DFT-r2SCAN predicts that Zr2RuB [#194] has a lowest q = 0 optical phonon frequency ν_opt (minus sign if imaginary) of 66.01 cm⁻¹.